BiF3 (Pmmn)
functional: DFT (r2SCAN)
unit cell volume (8 atoms): 100.9 Å³

Cd3PSb (Cmme)
functional: DFT-PBEsol
unit cell volume: 515.8 Å³
number of atoms in the cell: 20
volume per atom: 25.79 Å³

SiGe (I-4m2)
functional: DFT (LDA)
unit cell volume (4 atoms): 65.53 Å³
volume per atom: 16.38 Å³

cubic BaTaSbO$_6$ (#216)
functional: DFT-PBEsol
unit cell volume (36 atoms): 501.4 Å³
volume per atom: 13.93 Å³

tetragonal Sr$_2$CuF$_6$ (#139)
functional: DFT (r2SCAN)
unit cell volume: 240.8 Å³
number of atoms in the cell: 18

monoclinic K$_2$CdBr$_2$Cl$_2$ (#12)
functional: MS0
unit cell volume (Z = 2): 435.8 Å³

trigonal Rb$_3$KAu$_6$S$_5$ (#157)
functional: r2SCAN+rVV10
unit cell volume (Z = 1): 424.1 Å³

AgSO3 (C2/m)
functional: rev-vdW-DF2
unit cell volume: 315.7 Å³
number of formula units Z: 4

hexagonal LiBrO$_4$·3H$_2$O (#186)
functional: r2SCAN+rVV10
unit cell volume (Z = 2): 273.9 Å³
volume per atom: 9.130 Å³

chalcopyrite CuBTe$_2$
functional: r2SCAN+rVV10
unit cell volume (16 atoms): 341.9 Å³

orthorhombic Ba$_2$Ga$_6$O$_{11}$ (#58)
functional: DFT (r2SCAN)
unit cell volume: 1032 Å³
number of formula units Z: 4

orthorhombic Cd$_2$SiO$_4$ (#74)
functional: DFT-PBEsol
unit cell volume: 332.7 Å³
number of formula units Z: 4
volume per atom: 11.88 Å³